First-principles data

| Crystal | Symmetry | Method | Remark | Result |
|---|---|---|---|---|
| rhombohedral Bi₂Se₃ | R3̄c, rhombohedral | PET-OMat-S+D3(BJ) (machine-learned potential) | - | volume of the unit cell (hexagonal axes, Z = 6) 923.4 Å³ |
| monoclinic Mg₅ZnSe₆ | Cm, monoclinic | GGA-PBEsol | - | volume of the unit cell (24 atoms) 612.1 Å³; volume per atom 25.50 Å³ |
| rhombohedral InIrF₆ | R3̄, rhombohedral | GGA-PBEsol | - | volume of the unit cell (hexagonal axes) 320.1 Å³; number of atoms in the cell 24; volume per atom 13.34 Å³ |
| monoclinic BaBiO(BO₃) | C2/m, monoclinic | r²SCAN | - | volume of the unit cell 436.8 Å³; number of formula units Z 4 |
| monoclinic AcBi₂ | P2₁/c, monoclinic | r2SCAN+rVV10 | - | volume of the unit cell 427.9 Å³; number of atoms in the cell 12 |
| rhombohedral KTl₂NdBr₆ | R3, rhombohedral | r2SCAN+rVV10 | - | volume of the unit cell (hexagonal axes, Z = 3) 1132 Å³ |
| rhombohedral InBNAs | R3m, rhombohedral | PET-OMat-S (machine-learned potential) | - | volume of the unit cell (hexagonal axes, 12 atoms) 183.0 Å³ |
| ScZr3C | Pm-3m | r²SCAN | - | volume of the unit cell (5 atoms) 100.0 Å³ |
| cubic RbPbI₃ | Pm3̄m, cubic | PBE+D3 | - | volume of the unit cell 249.8 Å³; number of atoms in the cell 5 |
| monoclinic Ti₂TaC | C2/m, monoclinic | r²SCAN | - | volume of the unit cell (Z = 40) 2290 Å³ |
| Ag4Ga3 | I4mm | MACE-MPA-0 (machine-learned potential) | - | volume of the unit cell 251.3 Å³; number of formula units Z 2; volume per atom 17.95 Å³ |
| tetragonal BaCrCl₄ | I4₁md, tetragonal | GGA-PBE | - | volume of the unit cell (24 atoms) 775.2 Å³; volume per atom 32.30 Å³ |
| trigonal InGa₂NAs₂ | P3m1, trigonal | PET-OMAD-S (machine-learned potential) | - | volume of the unit cell 122.3 Å³; number of atoms in the cell 6; volume per atom 20.38 Å³ |
| cubic BaSrTi₂O₆ | Fm3̄m, cubic | MACE-MPA-0 (machine-learned potential) | - | volume of the unit cell (40 atoms) 508.0 Å³; volume per atom 12.70 Å³ |
| Pb2CdSe2Te | P-3m1 | GGA-PBEsol | - | volume of the unit cell (6 atoms) 165.8 Å³ |
| monoclinic VW₂ | C2/m, monoclinic | GGA-PBEsol | - | volume of the unit cell (12 atoms) 176.9 Å³ |
| trigonal Sc₃As₂Te | P3̄m1, trigonal | MS1 | - | volume of the unit cell (6 atoms) 133.7 Å³ |
| trigonal Pt₄SSe₇ | P3m1, trigonal | rev-vdW-DF2 | - | volume of the unit cell 242.9 Å³; number of formula units Z 1; volume per atom 20.24 Å³ |
| ScPdP | P-62m | HISS | - | volume of the unit cell (Z = 3) 141.4 Å³ |
| tetragonal Hf₅In | P4/mmm, tetragonal | LDA | - | volume of the unit cell 123.7 Å³; number of formula units Z 1 |
| orthorhombic NiFe₂SiO₆ | Cmcm, orthorhombic | r2SCAN+U | - | volume of the unit cell 815.2 Å³; number of formula units Z 8 |
| tetragonal TaAgPdCu | P4/nmm, tetragonal | EAM (force field) | doubtful: it relaxed to a cell whose proportions differ from the given one's by over 8% | volume of the unit cell (Z = 2) 125.1 Å³ |
| orthorhombic CuPt₂AgAl₄ | Cmmm, orthorhombic | r²SCAN | - | volume of the unit cell 231.3 Å³; number of formula units Z 2 |
| hexagonal TiMnAs | P6̄2m, hexagonal | r²SCAN | - | volume of the unit cell (9 atoms) 132.1 Å³; volume per atom 14.68 Å³ |